{"formula": "CeYTe6", "sg": "Amm2", "xc": "HSE06", "calculated bandgap [eV]": 0.00}